At the r²SCAN level, otavite (CdCO3) shows a cohesive energy E_coh of 4.95 eV/atom.
According to r²SCAN, magnetite (Fe3O4) [Fd-3m] has a cohesive energy E_coh of 5.26 eV/atom. In experiments on it, the cohesive energy is 3364 kJ/mol (298.15 K, atomisation enthalpy at 298 K).
According to diffusion Monte Carlo, C40 CrSi2 [P6222] (at the r2SCAN geometry) has a cohesive energy E_coh of 4.29 eV/atom.
At the r²SCAN level, CuCa2O3 [Immm] shows a cohesive energy E_coh of 5.18 eV/atom.
According to r2SCAN+rVV10, Ag5CsTe3 [P42/mnm] has a cohesive energy E_coh of 3.03 eV/atom.
According to r²SCAN, cubic Rb2TeI6 has a cohesive energy E_coh of 2.14 eV/atom.
At the r²SCAN level, skutterudite Os4CeP12 shows a cohesive energy E_coh of 5.25 eV/atom.